Simulation summary

Crystal & Space group & Method & Cell volume [Å³] & Number of atoms in the cell \\
\hline
ZnSnO2 & P4mm & vdW-DF2 & 76.48 & 4 \\